Calculated properties

With r²SCAN+U, we obtain for monoclinic Cl$_5$LiPuTl (C2/c) an energy above the convex hull of 47 meV atom⁻¹ and a crystal density of 4.25 g/cm^3.
Calculations on Cs2KRh(CN)6 (P21/c) with r2SCAN meta-GGA yield an energy above the convex hull of 1 meV atom⁻¹, an E$_{coh}$ of 5.41 eV per atom and a crystal density of 2.62 g/cm^3.
With r²SCAN+rVV10, we obtain for Rb2LiBaCl5 (Cmc21) an energy above the convex hull of 13 meV atom⁻¹, an E$_{coh}$ of 3.83 eV per atom and a crystal density of 3.31 g/cm^3.
Calculations on orthorhombic LuPrSe$_3$ (Cmcm) with r²SCAN+rVV10 (remark: 4f levels left out) yield an energy above the convex hull of 0.0 meV atom⁻¹ and a crystal density of 7.06 g/cm^3.
Calculations on C16H10F4I2N6O2 (P-1) with r²SCAN+rVV10 yield an energy above the convex hull of 314 meV atom⁻¹, an E$_{coh}$ of 4.96 eV per atom, a crystal density of 2.35 g/cm^3 and a formation energy with SOC of -0.267 eV per atom.
With r2SCAN meta-GGA, we obtain for orthorhombic Ga$_4$In$_{12}$Ir$_2$O$_{15}$ (Pnn2) an energy above the convex hull of 0.0 meV atom⁻¹, an E$_{coh}$ of 4.49 eV per atom, a crystal density of 7.54 g/cm^3 and a formation energy with SOC of -1.550 eV per atom.
Calculations on monoclinic Cl$_6$Eu$_5$O$_4$Si (C2/c) with r2SCAN meta-GGA yield an energy above the convex hull of 0.0 meV atom⁻¹, an E$_{coh}$ of 5.15 eV per atom and a crystal density of 5.27 g/cm^3.
Calculations on triclinic CsKNbS$_2$Se (P-1) with r²SCAN+rVV10 yield an energy above the convex hull of 49 meV atom⁻¹, an E$_{coh}$ of 4.28 eV per atom and a crystal density of 3.42 g/cm^3.
With r²SCAN+rVV10, we obtain for monoclinic Ca$_2$Cs$_3$NpSe$_6$ (C2/m) an energy above the convex hull of 37 meV atom⁻¹, an E$_{coh}$ of 4.07 eV per atom and a crystal density of 5.05 g/cm^3.
Calculations on hexagonal CoN$_3$Sr$_3$ (P6$_3$/m) with r2SCAN meta-GGA yield an energy above the convex hull of 0.0 meV atom⁻¹, an E$_{coh}$ of 4.20 eV per atom and a crystal density of 4.56 g/cm^3.
Calculations on trigonal O$_6$PuSrY (P-31c) with r²SCAN+U yield an energy above the convex hull of 89 meV atom⁻¹ and a crystal density of 5.93 g/cm^3.
With r²SCAN+rVV10, we obtain for K2LiP (Cmcm) an energy above the convex hull of 0.0 meV atom⁻¹, an E$_{coh}$ of 2.27 eV per atom and a crystal density of 1.72 g/cm^3.